Crystal	Symmetry	System	Method	Result
KTi₂F₇	#10	-	r²SCAN+U and HSE06	static dielectric constant 9.2
HfTe2	P-3m1	-	vdW-DF-cx	formation energy -0.81 eV per atom
L12 TiPt₃	-	+2% uniaxial strain along [111], other dimensions held	DFT (r2SCAN)	lowest optical phonon at the zone centre (negative if imaginary) 87.08 cm⁻¹
Pd₆S	#163	(112̄1) surface	DFT (r2SCAN)	surface energy 1.32 J/m²